crystal & symmetry & theory & estimated depth of the Ce³⁺ 5d level below the conduction band edge [eV] \\
\hline
J-phase Y$_{4}$Si$_{2}$O$_{7}$N$_{2}$ & - & r²SCAN+U, at the ground state's structure & 0.62 \\
Ba(SCN)Cl & P2$_{1}$/m, #11 & r²SCAN+U, at the ground state's structure & 1.45 \\
Ca$_{2}$YSbO$_{6}$ & P2$_{1}$/c, #14 & r²SCAN+U, at the ground state's structure & 0.19 \\
LiYSiO$_{4}$ & P2$_{1}$/c, #14 & PBEsol, at the ground state's structure & 0.49 \\
Sr$_{2}$LaAlO$_{5}$ & Fmmm, #69 & PBEsol, at the ground state's structure & 0.50 \\
GAG garnet & - & PBEsol, at the ground state's structure & 0.58 \\
BaLuGaO$_{2}$Se$_{2}$ & Pnma, #62 & r²SCAN+U, at the ground state's structure & 0.65 \\
LaYB$_{2}$O$_{6}$ & P$\bar{1}$, #2 & PBEsol, at the ground state's structure & 0.78 \\